DFT results

## Hf3C2N (P-3m1, trigonal)
r²SCAN results
conventional cell volume (6 atoms): 73.33 Å³

## Sr2CaF6 (Immm)
r2SCAN0 results
cell volume (Z = 2): 271.1 Å³